First-principles data

When C9H8MgN2O6 (Cc) is calculated with r²SCAN+SOC, the valence spin splitting is 0.00 meV and the conduction spin splitting is 0.00 meV.
When orthorhombic CuYCaS₃ (Cmcm) is calculated with r²SCAN, the electronic permittivity is 6.27, the ionic permittivity is 9.25, the refractive index is 2.50, the birefringence is 0.161, the reflectance below the gap is 0.184 and the electronic polarisability is 18.8 Å³ per formula unit.
We ran r²SCAN on tetragonal ZnZr (P4/mmm) (remark: doubtful) and found that its resistivity at 300 K is 28 μΩ cm.
We ran r²SCAN on monoclinic Mn₂Ca₂O₂SeS (Cm) and found that its electrons per atom (filled shells, Mn 3d) is 5.3, its band centre from the valence band top (filled shells, Mn 3d) is -2.12 eV, its electrons per atom (filled shells, O 2p) is 5.3, its band centre from the valence band top (filled shells, O 2p) is -3.68 eV, its electrons per atom (filled shells, Se 4p) is 5.3 and its band centre from the valence band top (filled shells, Se 4p) is -2.48 eV.
We ran r²SCAN on Pt12AgGa3 (P4/mmm) and found that its plasma frequency is 4.16 eV, its rms Fermi velocity is 3.21 ×10⁵ m/s, its resistivity times mean free path is 10.3 ×10⁻¹⁶ Ω m², its lowest plasma frequency is 3.36 eV, its highest plasma frequency is 4.50 eV and its resistivity times mean free path along best axis is 8.86 ×10⁻¹⁶ Ω m².
We ran r²SCAN+rVV10 on trigonal Sr₉Sb₃N₂ (P3̄m1) and found that its shear modulus is 28.3 GPa, its Young's modulus is 68.7 GPa, its Poisson ratio is 0.21, its density is 4.62 g/cm³, its hydrostatic bulk modulus is 40.0 GPa and its universal anisotropy index is 0.18.
We ran r²SCAN on tetragonal AlTiIr₂ (I4/mmm) and found that its elastic constant (C11) is 396 GPa, its elastic constant (C12) is 194 GPa, its elastic constant (C13) is 170 GPa, its elastic constant (C33) is 404 GPa, its elastic constant (C44) is 130 GPa and its elastic constant (C66) is 197 GPa.
We ran GGA-PBEsol on orthorhombic Ta₂O₅ (Pmmn) (under biaxial strain of +1.6% in the (100) plane, other dimensions fixed) and found that its energy relative to the unstrained cell is 10.09 meV/atom and its mean in-plane stress, positive in tension is 6.960 GPa.
We ran r²SCAN on BaPt2Sn2 (P21/m) and found that its elastic constant (C11) is 140 GPa, its elastic constant (C13) is 70.9 GPa, its elastic constant (C23) is 71.8 GPa and its elastic constant (C33) is 120 GPa.
When trigonal MoCs₂I₆ (P3̄m1) is calculated with GGA-PBEsol, the net moment is 0.2 μB per atom.
When tetragonal Al₂RuCa (P4/mmm) is calculated with HSE12+SOC, the lowest optical phonon at the zone centre (negative if imaginary) is 151.8 cm⁻¹.
When rhombohedral MnYBa₃S₆ (R3̄c) is calculated with r²SCAN+rVV10 (remark: has imaginary modes; without LO-TO splitting), the top optical phonon is 309 cm⁻¹.